1. LaAu8Ga4 in I4/mmm, No. 139: r2SCAN distance to the convex hull 60 meV/atom, cohesive energy of the solid 3.61 eV/atom, DOS(E_F) 0.34 per eV per atom, Sommerfeld constant without mass enhancement 10.3 mJ/(mol K²), D_calc 13.99 g/cc, ΔH_f (incl. SOC) -0.335 eV/atom
2. MoNiSi in Pnma, No. 62: r2SCAN distance to the convex hull 29 meV/atom, cohesive energy of the solid 5.47 eV/atom, DOS(E_F) 0.55 per eV per atom, Sommerfeld constant without mass enhancement 3.87 mJ/(mol K²), D_calc 8.06 g/cc
3. Pt5Au3 in Pmmm: r2SCAN distance to the convex hull 61 meV/atom, cohesive energy of the solid 4.77 eV/atom, DOS(E_F) 0.97 per eV per atom, Sommerfeld constant without mass enhancement 18.32 mJ/(mol K²), D_calc 20.23 g/cc, ΔH_f (incl. SOC) 0.048 eV/atom
4. ZrTeSe in P3m1, No. 156: r²SCAN+rVV10 distance to the convex hull 3 meV/atom, cohesive energy of the solid 5.04 eV/atom, DOS(E_F) 0.06 per eV per atom, Sommerfeld constant without mass enhancement 0.45 mJ/(mol K²), D_calc 5.81 g/cc, ΔH_f (incl. SOC) -1.308 eV/atom
5. ordered W0.75Mo0.25 in I4/mmm, No. 139: r2SCAN distance to the convex hull 4 meV/atom, cohesive energy of the solid 7.38 eV/atom, DOS(E_F) 0.40 per eV per atom, Sommerfeld constant without mass enhancement 0.94 mJ/(mol K²), D_calc 16.96 g/cc, ΔH_f (incl. SOC) 0.006 eV/atom
6. CaY3Ir in P21/m: r2SCAN distance to the convex hull 48 meV/atom, cohesive energy of the solid 4.75 eV/atom, DOS(E_F) 0.84 per eV per atom, Sommerfeld constant without mass enhancement 9.85 mJ/(mol K²), D_calc 5.43 g/cc, ΔH_f (incl. SOC) -0.424 eV/atom
7. CsLuCuSe3 in P21/m, No. 11: r²SCAN+rVV10 distance to the convex hull 36 meV/atom, cohesive energy of the solid 4.29 eV/atom, DOS(E_F) 0.55 per eV per atom, Sommerfeld constant without mass enhancement 7.74 mJ/(mol K²), D_calc 5.83 g/cc
8. HfNi4Al3 in R-3m, No. 166: r2SCAN distance to the convex hull 57 meV/atom, cohesive energy of the solid 5.08 eV/atom, DOS(E_F) 0.53 per eV per atom, Sommerfeld constant without mass enhancement 10.08 mJ/(mol K²), D_calc 7.99 g/cc, ΔH_f (incl. SOC) -0.609 eV/atom
9. Mg7Ag3 in C2/m: r2SCAN distance to the convex hull 22 meV/atom, cohesive energy of the solid 2.18 eV/atom, DOS(E_F) 0.26 per eV per atom, Sommerfeld constant without mass enhancement 6.1 mJ/(mol K²), D_calc 4.18 g/cc
10. Ca8Mg2Rh in C2/m, No. 12: r2SCAN distance to the convex hull 56 meV/atom, cohesive energy of the solid 2.42 eV/atom, DOS(E_F) 0.85 per eV per atom, Sommerfeld constant without mass enhancement 22.1 mJ/(mol K²), D_calc 2.10 g/cc
11. Y5TiP6 in C2/m, No. 12: r2SCAN distance to the convex hull 73 meV/atom, cohesive energy of the solid 5.51 eV/atom, DOS(E_F) 0.22 per eV per atom, Sommerfeld constant without mass enhancement 6.1 mJ/(mol K²), D_calc 4.37 g/cc
12. ScTiSnN in P-3m1: r2SCAN distance to the convex hull 49 meV/atom, cohesive energy of the solid 5.46 eV/atom, DOS(E_F) 0.42 per eV per atom, Sommerfeld constant without mass enhancement 3.96 mJ/(mol K²), D_calc 5.98 g/cc, ΔH_f (incl. SOC) -1.274 eV/atom
13. LaY3Al8 in P3m1: r2SCAN distance to the convex hull 28 meV/atom, cohesive energy of the solid 4.30 eV/atom, DOS(E_F) 0.54 per eV per atom, Sommerfeld constant without mass enhancement 15.4 mJ/(mol K²), D_calc 4.13 g/cc
14. Ca2ScIr4Ge3 in P-4m2: r2SCAN distance to the convex hull 25 meV/atom, cohesive energy of the solid 5.63 eV/atom, DOS(E_F) 0.39 per eV per atom, Sommerfeld constant without mass enhancement 9.2 mJ/(mol K²), D_calc 9.98 g/cc, ΔH_f (incl. SOC) -0.771 eV/atom
15. BaCuBiSb in P4/nmm: r²SCAN+rVV10 distance to the convex hull 39 meV/atom, cohesive energy of the solid 3.54 eV/atom, DOS(E_F) 0.50 per eV per atom, Sommerfeld constant without mass enhancement 4.68 mJ/(mol K²), D_calc 7.47 g/cc, ΔH_f (incl. SOC) -0.631 eV/atom
16. Ca2Ni5Sb3 in Cmc21, No. 36: r2SCAN distance to the convex hull 67 meV/atom, cohesive energy of the solid 3.94 eV/atom, DOS(E_F) 0.52 per eV per atom, Sommerfeld constant without mass enhancement 12.2 mJ/(mol K²), D_calc 6.85 g/cc, ΔH_f (incl. SOC) -0.430 eV/atom
17. La2Cu4InAl3 in P-4m2, No. 115: r2SCAN distance to the convex hull 68 meV/atom, cohesive energy of the solid 4.05 eV/atom, DOS(E_F) 0.67 per eV per atom, Sommerfeld constant without mass enhancement 15.8 mJ/(mol K²), D_calc 6.22 g/cc
18. Hf4ZnSnN2 in P-6m2, No. 187: r2SCAN distance to the convex hull 98 meV/atom, cohesive energy of the solid 6.04 eV/atom, DOS(E_F) 0.28 per eV per atom, Sommerfeld constant without mass enhancement 5.28 mJ/(mol K²), D_calc 11.98 g/cc, ΔH_f (incl. SOC) -1.069 eV/atom
19. V2Rh9Pd in P4/mmm, No. 123: r2SCAN distance to the convex hull 20 meV/atom, cohesive energy of the solid 5.47 eV/atom, DOS(E_F) 0.83 per eV per atom, Sommerfeld constant without mass enhancement 23.5 mJ/(mol K²), D_calc 11.51 g/cc
20. Ca2LaAg2 in P4/mbm, No. 127: r2SCAN distance to the convex hull 36 meV/atom, cohesive energy of the solid 2.99 eV/atom, DOS(E_F) 0.65 per eV per atom, Sommerfeld constant without mass enhancement 7.70 mJ/(mol K²), D_calc 4.91 g/cc
21. Ca5Ag3 in I4/mcm, No. 140: r2SCAN distance to the convex hull 0.0 meV/atom, cohesive energy of the solid 2.64 eV/atom, DOS(E_F) 0.64 per eV per atom, Sommerfeld constant without mass enhancement 12.08 mJ/(mol K²), D_calc 3.68 g/cc
22. Pd3Ag4 in Immm, No. 71: r2SCAN distance to the convex hull 6 meV/atom, cohesive energy of the solid 3.47 eV/atom, DOS(E_F) 0.36 per eV per atom, Sommerfeld constant without mass enhancement 5.88 mJ/(mol K²), D_calc 11.02 g/cc
23. Rh2In2Sn in P4/mbm: r2SCAN distance to the convex hull 129 meV/atom, cohesive energy of the solid 4.15 eV/atom, DOS(E_F) 0.41 per eV per atom, Sommerfeld constant without mass enhancement 4.85 mJ/(mol K²), D_calc 9.86 g/cc, ΔH_f (incl. SOC) -0.357 eV/atom
24. Y2CoP in P21/m, No. 11: r2SCAN distance to the convex hull 140 meV/atom, cohesive energy of the solid 4.94 eV/atom, DOS(E_F) 0.34 per eV per atom, Sommerfeld constant without mass enhancement 3.24 mJ/(mol K²), D_calc 5.40 g/cc
25. La3AuGa3Ge2 in P-62m, No. 189: r2SCAN distance to the convex hull 147 meV/atom, cohesive energy of the solid 4.24 eV/atom, DOS(E_F) 0.49 per eV per atom, Sommerfeld constant without mass enhancement 10.44 mJ/(mol K²), D_calc 7.68 g/cc, ΔH_f (incl. SOC) -0.753 eV/atom
26. Ba8Ag3Au in R-3m, No. 166: r²SCAN+rVV10 distance to the convex hull 58 meV/atom, cohesive energy of the solid 2.79 eV/atom, DOS(E_F) 0.73 per eV per atom, Sommerfeld constant without mass enhancement 20.5 mJ/(mol K²), D_calc 4.53 g/cc, ΔH_f (incl. SOC) -0.196 eV/atom
27. W6Mo2Cr in Fmmm: r2SCAN distance to the convex hull 71 meV/atom, cohesive energy of the solid 6.88 eV/atom, DOS(E_F) 0.46 per eV per atom, Sommerfeld constant without mass enhancement 9.72 mJ/(mol K²), D_calc 16.13 g/cc, ΔH_f (incl. SOC) 0.074 eV/atom
28. SrCu5In in I-4m2, No. 119: r2SCAN distance to the convex hull 137 meV/atom, cohesive energy of the solid 3.41 eV/atom, DOS(E_F) 0.33 per eV per atom, Sommerfeld constant without mass enhancement 5.39 mJ/(mol K²), D_calc 7.54 g/cc
29. Ru2Pt in I4/mmm, No. 139: r2SCAN distance to the convex hull 9 meV/atom, cohesive energy of the solid 6.11 eV/atom, DOS(E_F) 0.81 per eV per atom, Sommerfeld constant without mass enhancement 5.76 mJ/(mol K²), D_calc 15.58 g/cc, ΔH_f (incl. SOC) -0.014 eV/atom
30. Mn6FeSnN2 in P4/mmm, No. 123: r2SCAN distance to the convex hull 23 meV/atom, cohesive energy of the solid 3.98 eV/atom, DOS(E_F) 0.35 per eV per atom, Sommerfeld constant without mass enhancement 8.3 mJ/(mol K²), D_calc 6.86 g/cc, ΔH_f (incl. SOC) -0.293 eV/atom
31. Zr2PdZn in P4/mmm, No. 123: r2SCAN distance to the convex hull 59 meV/atom, cohesive energy of the solid 4.68 eV/atom, DOS(E_F) 0.78 per eV per atom, Sommerfeld constant without mass enhancement 7.40 mJ/(mol K²), D_calc 7.98 g/cc
32. Ca2Pd3GeSi4 in P-4m2, No. 115: r2SCAN distance to the convex hull 75 meV/atom, cohesive energy of the solid 4.52 eV/atom, DOS(E_F) 0.30 per eV per atom, Sommerfeld constant without mass enhancement 7.2 mJ/(mol K²), D_calc 5.50 g/cc